DFT results

crystal, space group, system, theory, remark, result
IrCu2, C2/m, -, r2SCAN meta-GGA, -, mean atomic volume 12.6 A^3/atom
ZrS2, P63mc, "Hf on Zr's site, in the growth that favours it most", r2SCAN+rVV10 with HSE06 band edges, -, formation energy with the Fermi level at midgap 0.00 eV
MoVBaO6, C2, -, r2SCAN+U, -, E_form -2.51 eV/atom
PbMo2O11Se2, P-1, -, r2SCAN+rVV10, -, principal component of the electric field gradient at the lead site -12.7 ×10²¹ V/m²; EFG asymmetry (Pb) 0.52
Sc3Se2S, Immm, -, r2SCAN meta-GGA, -, imaginary part of the interband dielectric function at 0.5 eV 12; imaginary part of the interband dielectric function at 0.75 eV 23; imaginary part of the interband dielectric function at 1 eV 23; imaginary part of the interband dielectric function at 1.25 eV 17; imaginary part of the interband dielectric function at 1.5 eV 8.8; imaginary part of the interband dielectric function at 2 eV 5.2
V4MoSn, Cmmm, -, r2SCAN meta-GGA, -, computed fundamental gap including spin–orbit effects 0.00 eV
Sr2CaWO6, P21/c, interstitial H, r2SCAN with HSE06 band edges, further charges may be stable, ε(1+/0) − E_v 3.79 eV; donor ionization energy (1+/0) 0.83 eV
Ni3CrCa2P4, P-4m2, -, r2SCAN meta-GGA, -, μ_Ca 0.03 Bohr magnetons; μ_Cr 2.69 Bohr magnetons